DFT results

zinc-blende BeS in F$\bar{4}$3m; DFT-HSE06; theoretical largest energy gap near the Fermi level: 4.103 eV; theoretical energy gap between occupied and unoccupied states: 4.103 eV; vs experiment: band gap 5.5 eV
orthorhombic CeCrB$_{4}$ in Pbam, double counting: fixed, bands: r2scan, kelvin: 300; r2SCAN+DMFT at 300 K with a fixed double counting and no 4f levels on trivalent Ce; proportion of states on the magnetic ions at the poorer edge of the DMFT band gap, defined as 0 if the gap is absent or set by a broad band: 0.00 %
monoclinic Y$_{3}$Al$_{4}$Ge$_{2}$ in C2/m; DFT-r2SCAN; average Bader volume of Y: 17.1 Å^3; average Bader volume of Al: 15.6 Å^3; average Bader volume of Ge: 32.6 Å^3
Ag8As in I4/mmm; DFT-r2SCAN; maximum ρλ over the transport axes: 17.1 ×10⁻¹⁶ Ω m²
TlBr(110)/SiO$_{2}$(100) [P4$_{1}$2$_{1}$2] interface; r2SCAN+rVV10; minimum atom–atom distance between film and substrate: 2.25 Å
tetragonal LiZn$_{2}$ScSe$_{4}$ in I$\bar{4}$2m, on the lattice of LiZn2GaSe4; DFT-PBEsol; lowest optical phonon frequency at Γ (imaginary shown as negative): 54.93 1/cm
tetragonal Sc$_{6}$GaAl in P4/mmm; DFT-r2SCAN; E$_{f}$: -0.31 eV atom⁻¹
triclinic C$_{6}$H$_{12}$CaN$_{4}$O$_{9}$S$_{2}$ in P$\bar{1}$; r2SCAN+rVV10; m$_{h}$* (32° from a): 16 m_0; hole effective mass along a direction 11° from [10$\bar{1}$]: 20 m_0